Simulation summary

Formula & Symmetry & Theory & Result \\
\hline
SnGeSi$_4$ & C222$_1$ & GFN1-xTB (tight binding) & unit cell volume 569.3 Å³; number of formula units Z 4 \\
rock-salt NaBr & Fm-3m & AM05 & unit cell volume 215.9 Å³; number of formula units Z 4; volume per atom 26.99 Å³ \\
intermetallic LaYInGa & F-43m & DFT-PBEsol & unit cell volume 411.8 Å³; number of atoms in the cell 16 \\
Rb$_2$Cs$_2$Se$_3$S$_3$ & Cm & PET-MAD-S 1.6 (machine-learned potential) & unit cell volume 690.9 Å³; number of atoms in the cell 20 \\
uranium cobalt boride UCo$_4$B$_4$ & P4$_2$/nmc & DFT-r2SCAN & unit cell volume (Z = 2) 175.5 Å³; volume per atom 9.750 Å³ \\
β-Ge3N4 & P63/m & PET-OMAD-S (machine-learned potential) & unit cell volume 173.2 Å³; number of formula units Z 2 \\
InAl$_4$As$_4$Sb & I-4m2 & GFN1-xTB (tight binding) & unit cell volume (20 atoms) 463.9 Å³; volume per atom 23.19 Å³ \\
potassium copper fluoride KCuF$_4$ & I4/mcm & DFT-r2SCAN & unit cell volume 329.5 Å³; number of formula units Z 4 \\